First-principles data

formula & space group & system & method & result \\
\hline
YScPdAg & P4mm & - & DFT-r2SCAN & energy above hull 33 meV/atom; cohesive energy 4.36 eV/atom; states at Fermi level 0.77 per eV per atom; unenhanced Sommerfeld coefficient 7.24 mJ/(mol K²); density 6.98 g/cm³ \\
Ca$_2$Cu$_3$O$_5$ & Cmmm & - & PBEsol+DMFT & electronic heat capacity coefficient γ 10.81 mJ/(mol K²) \\
YbCu$_4$Cd & F$\bar{4}$3m & - & DFT-r2SCAN & energy above hull 0.0 meV/atom; cohesive energy 3.32 eV/atom; states at Fermi level 0.72 per eV per atom; unenhanced Sommerfeld coefficient 10.20 mJ/(mol K²); density 9.89 g/cm³; formation energy with spin-orbit coupling -0.223 eV/atom \\
Ag$_4$TeSe$_5$ & I4/m & - & DFT-r2SCAN & vibrational entropy (50 K) 88 J/(mol K); vibrational entropy (100 K) 210 J/(mol K); vibrational entropy (200 K) 366 J/(mol K); vibrational entropy (298 K) 462 J/(mol K); vibrational entropy (600 K) 635 J/(mol K); vibrational entropy (1000 K) 762 J/(mol K) \\
Pd$_3$Se & Cmcm & - & DFT-r2SCAN & energy above hull 20 meV/atom; cohesive energy 3.90 eV/atom; states at Fermi level 0.26 per eV per atom; unenhanced Sommerfeld coefficient 2.44 mJ/(mol K²); density 9.93 g/cm³ \\
A15 chromium (111) surface (Cr) & - & 6.8 Å thick film & PBEsol+DMFT & electronic heat capacity coefficient γ 5.099 mJ/(mol K²) \\
Y4Co2Cu & Cm & - & DFT-r2SCAN & energy above hull 101 meV/atom; cohesive energy 4.30 eV/atom; states at Fermi level 0.61 per eV per atom; unenhanced Sommerfeld coefficient 10.01 mJ/(mol K²); density 5.43 g/cm³ \\
TiNb$_2$Ir$_9$ & P$\bar{3}$m1 & - & PET-OMAD-S (machine-learned potential) & mean linear thermal expansion coefficient at 300 K 6.954 10⁻⁶/K; mean Grüneisen parameter at 300 K 2.249; heat capacity at constant pressure at 300 K 288.8 J/(mol K); entropy at 298.15 K 401.8 J/(mol K) \\